PBEsol+DMFT gives Ti2MnIn in P4/mmm a linear specific heat coefficient γ of 5.776 mJ/(mol K²). a learned potential, harmonic, on a structure that the potential relaxed and DFT didn't gives V3Mo3Si2 in R32 an edge ratio ν_high/ν_low of the lowest-lying vibrational band gap predicted by an ML potential (1 for a gapless spectrum) of 1.07, a zero-point energy from a machine-learned potential of 46.8 meV per atom and a vibrational entropy at 298 K from a machine-learning potential of 183.2 J/(mol K). r2SCAN predicts that Y3FeZn in #12 has an E_above_hull of 92 meV per atom, an energy of cohesion of 3.78 eV/atom, a density of states at the Fermi level of 0.73 per eV per atom, an unrenormalised electronic heat capacity coefficient of 8.60 mJ/(mol K²) and a volumetric mass density of 5.14 g/cm3. PBEsol+DMFT predicts that PtNiAl2 in Fm-3m has a linear specific heat coefficient γ of 3.832 mJ/(mol K²).